Task: estimate the r²SCAN result for CaGeIrO<sub>6</sub> (space group P-31c) (at T = 600 K).
Answer: grain-interior phonon thermal conductivity parallel to a at 100 nm grain size 4.5 W/m·K, κ<sub>L</sub> along b in a single 100 nm grain 4.5 W/m·K and c-axis lattice thermal conductivity of a single 100 nm grain 1.6 W/m·K

Q: What does r²SCAN give for La<sub>4</sub>N<sub>2</sub>S<sub>3</sub> (space group C2/c) (at T = 300 K)?
A: The grain-interior phonon thermal conductivity parallel to a at 100 nm grain size is 1.1 W/m·K, the κ<sub>L</sub> along b in a single 100 nm grain is 1.4 W/m·K and the c-axis lattice thermal conductivity of a single 100 nm grain is 1.4 W/m·K.

Task: estimate the r2SCAN+rVV10 result for GaPSe<sub>4</sub> (space group I-4) (at T = 300 K).
Answer: grain-interior phonon thermal conductivity parallel to a at 100 nm grain size 2.0 W/m·K, κ<sub>L</sub> along b in a single 100 nm grain 2.0 W/m·K and c-axis lattice thermal conductivity of a single 100 nm grain 2.9 W/m·K

Q: What does r²SCAN give for GdGaGe<sub>2</sub>O<sub>7</sub> (space group P2<sub>1</sub>/c) (at T = 300 K)?
A: The grain-interior phonon thermal conductivity parallel to a at 100 nm grain size is 2.7 W/m·K, the κ<sub>L</sub> along b in a single 100 nm grain is 3.5 W/m·K and the c-axis lattice thermal conductivity of a single 100 nm grain is 2.8 W/m·K.

Q: What does r²SCAN give for tetragonal trisodium phosphate (at T = 300 K)?
A: The grain-interior phonon thermal conductivity parallel to a at 100 nm grain size is 1.0 W/m·K, the κ<sub>L</sub> along b in a single 100 nm grain is 1.0 W/m·K and the c-axis lattice thermal conductivity of a single 100 nm grain is 0.96 W/m·K.

Q: What does r²SCAN give for NaSm3GeS7 (space group P63) (at 600 K)?
A: The grain-interior phonon thermal conductivity parallel to a at 100 nm grain size is 0.86 W/m·K, the κ<sub>L</sub> along b in a single 100 nm grain is 0.86 W/m·K and the c-axis lattice thermal conductivity of a single 100 nm grain is 1.2 W/m·K.

Task: estimate the r2SCAN+rVV10 result for BaSrS<sub>2</sub> (space group R-3m) (at T = 300 K).
Answer: grain-interior phonon thermal conductivity parallel to a at 100 nm grain size 3.8 W/m·K, κ<sub>L</sub> along b in a single 100 nm grain 3.8 W/m·K and c-axis lattice thermal conductivity of a single 100 nm grain 3.3 W/m·K

Q: What does r²SCAN give for HfTiSi<sub>2</sub>O<sub>8</sub> (space group I-4m2) (at T = 300 K)?
A: The grain-interior phonon thermal conductivity parallel to a at 100 nm grain size is 7.1 W/m·K, the κ<sub>L</sub> along b in a single 100 nm grain is 7.1 W/m·K and the c-axis lattice thermal conductivity of a single 100 nm grain is 6.9 W/m·K.